ZnSbP in P3m1 was studied in HSE, where its volume of the conventional unit cell equals 60.46 Å³ and its number of atoms in the cell equals 3.
CuZnAlSe₃ in Cm was studied in GGA-PBEsol, where its unit cell volume (Z = 4) equals 523.9 Å³.
Within r2SCAN+rVV10, Nd₃NSe₃ in Pnma is found to have a volume of the conventional unit cell (28 atoms) of 708.1 Å³.
CrNbSe₄ in Pmn2₁ was studied in rev-vdW-DF2, where its conventional cell volume (Z = 2) equals 256.3 Å³ and its volume per atom equals 21.36 Å³.